With r2SCAN, we obtain for Eu4B4O11F2 (space group No. 15) an E_hull of 22 meV/atom, a cohesive energy (E_coh) of 6.26 eV atom⁻¹ and a crystal density of 6.52 g/cm³.
With LDA, we obtain for a neutral vacancy on the La sublattice in LaFeSi3 (space group No. 107) (25-atom cell, μi = μi(pure element)) (remark: doubtful: it includes the strain energy of another functional's geometry) a defect formation energy of 5.10 eV.
Calculations on CrMnAs2 (space group No. 58) with HSE06 yield a calculated bandgap energy of 0.00 eV.
Calculations on BaSrAg2Te2F2 (space group No. 99) with PET-MAD-S 1.6 (machine-learned potential) yield a frequency of the lowest Γ-point optical mode (negative values denote imaginary frequencies) of 53.29 cm⁻¹.
Calculations on Ga2Al3P4As (space group No. 44) (at a pressure of 2 GPa) with r2SCAN (remark: without LO-TO splitting) yield a maximum zone-center phonon frequency (no LO-TO splitting) of 478 cm⁻¹.
With PET-MAD-S 1.6 (machine-learned potential), we obtain for Y5P (space group C2/m) an ω_max(Γ) of the simulation cell of 344.2 cm⁻¹.
Calculations on C9H11Cl2NO2 (space group No. 12) with r2SCAN+rVV10 yield a nitrogen electric field gradient (Vzz) of -7.26 ×10²¹ V/m², a quadrupole asymmetry parameter for nitrogen of 0.43, a magnitude of the N quadrupole coupling constant of 3.59 MHz and a highest-frequency N NQR line of 3.08 MHz.
With r2SCAN, we obtain for Sc3AlC3 (space group No. 51) an average volume per atom of 14.7 A^3/atom.
With r2SCAN, we obtain for LiIn2SbTe2 (space group I-4m2) a crystal density of 5.004 g/cm³, an average nearest-neighbor distance of 2.788 Å, a lattice parameter a of 4.577 Å, a c of 19.44 Å and an average nearest-neighbor distance at the 4-coordinate Li site of 2.758 Å.
With r2SCAN, we obtain for ScMg4Zn5 (space group P4/mmm) a real permittivity ε′ at 633 nm of -19 and an optical dielectric constant (imaginary part, 633 nm) of 19.
Calculations on Y3Mg2RuIr2Zn (space group Amm2) with r2SCAN yield a worst-axis resistivity scaling figure of merit ρ0 × λ of 35.5 ×10⁻¹⁶ Ω m².
With r2SCAN and r2SCAN+rVV10, we obtain for ordered CdTe0.8S0.2 (space group No. 160) a static relative permittivity of 10.7.
Calculations on CaZrN2 (space group R-3m) with AFQMC on cohesion (with the RPA's size correction) yield an AFQMC cohesive energy of 6.176 eV atom⁻¹ and a correlation share of E_coh of 41 %.
Calculations on Pb4CGe3 (space group No. 115) (biaxially strained by +3% in the (001) plane) with PBEsol (remark: without LO-TO splitting) yield a maximum zone-center phonon frequency (no LO-TO splitting) of 343 cm⁻¹.
With r2SCAN, we obtain for Cd substituting for Pd in MoSi2-type Ti2Pd (space group I4/mmm) (1 in 9) a lattice parameter a of 3.083 Å, a c of 10.21 Å, an avg. dopant–NN distance (8 neighbors) of 2.796 Å and a relative change in volume per atom of 1.573 %.
With r2SCAN + spin-orbit coupling, we obtain for ordered K0.5Na2.5P (space group No. 71) a hole-band spin splitting of 0.00 meV, a k-linear spin-splitting coefficient of the valence band of 0.00 eV Å, a spin splitting ΔCB of 0.00 meV and a SOC-induced spin-splitting parameter α (conduction band) of 0.00 eV Å.
Calculations on Ga on the Sr site in SrGa2Si2O8 (space group No. 15) (at the chemical potential limit most favorable to the defect) with r2SCAN with HSE06 band edges yield a defect formation energy at mid-gap of 2.47 eV.
With HSE06, we obtain for MgNiSn2O6 (space group No. 146) (antiferromagnetic order between adjacent (0001) planes) a net spin moment of 0.00 Bohr magnetons per atom.
Calculations on a Mg-for-Cu substitution in wurtzite-stannite copper cadmium germanium sulfide (space group No. 31) (at the chemical potential limit most favorable to the defect) with r2SCAN with HSE06 band edges (remark: further charges may be stable) yield a defect formation energy at mid-gap of 0.64 eV.
With r2SCAN+rVV10, we obtain for Ag2GeSbSe4 (space group No. 31) a germanium electric field gradient (Vzz) of 1.74 ×10²¹ V/m², a quadrupole asymmetry parameter for germanium of 0.08, a magnitude of the Ge quadrupole coupling constant of 8.24 MHz, a highest-frequency Ge NQR line of 1.37 MHz, an antimony electric field gradient (Vzz) of -3.19 ×10²¹ V/m² and a quadrupole asymmetry parameter for antimony of 0.95.
With r2SCAN+rVV10 with HSE06 band edges, we obtain for KPrS2(10-14) [R-3m] deposited on CuInSe2(110) [I-42d] (remark: 4f levels left out) a VBM of KPrS2 relative to CuInSe2 of -1.05 eV and a CBM of KPrS2 relative to CuInSe2 of 1.29 eV.
With r2SCAN+rVV10, we obtain for Ge2SiAs3 (space group No. 12) a silicon electric field gradient (Vzz) of -1.35 ×10²¹ V/m² and a quadrupole asymmetry parameter for silicon of 0.06.
Calculations on Ca3SeO6 (space group R-3) with r2SCAN yield a C11 of 203 GPa, a C12 of 74.2 GPa, a C13 of 84.4 GPa, a C33 of 165 GPa, a C44 of 46.2 GPa and a C14 of -0.9 GPa.
With PET-OMAD-S (machine-learned potential), we obtain for Cs2NaZnF6 (space group No. 225) (biaxially strained by +1% in the (111) plane) a strain energy per atom of 0.674 meV/atom and a mean biaxial stress (tension positive) of 0.683 GPa.
With r2SCAN with HSE06 band edges, we obtain for an Al-for-Ge substitution in Ba2GeO4 (barium orthogermanate) (space group No. 14) (remark: further charges may be stable) a PL FWHM (300 K, electron capture, initial charge 0) of 0.61 eV.
Calculations on Sc5MgPt4 (space group No. 123) with r2SCAN yield a real permittivity ε′ at 633 nm of -5.8 and an optical dielectric constant (imaginary part, 633 nm) of 10.
With r2SCAN+U, we obtain for KVMoF6 (space group No. 149) an average volume per atom of 16.6 A^3/atom.
Calculations on HfNb5Mo6 (space group Immm) with r2SCAN yield an imaginary part of the interband dielectric function at 0.5 eV of 76, an imaginary part of the interband dielectric function at 0.75 eV of 41, an imaginary part of the interband dielectric function at 1 eV of 31, an imaginary part of the interband dielectric function at 1.25 eV of 29, an imaginary part of the interband dielectric function at 1.5 eV of 19 and an imaginary part of the interband dielectric function at 2 eV of 19.
With r2SCAN+U+rVV10, we obtain for NH4Fe(HPO3)2 (space group No. 186) a crystal density of 2.49 g/cm³.
With PBEsol, we obtain for Ag2InBS4 (space group No. 82) an orientationally averaged effective hole mass (harmonic average) of 0.705 m_e.
Calculations on RuSe2 (ruthenium diselenide) (space group No. 205) with r2SCAN yield a highest polar LO phonon frequency of 304 cm⁻¹.
Calculations on Nd2B8O15 (space group P2/c) with r2SCAN yield an incompressibility of 195 GPa.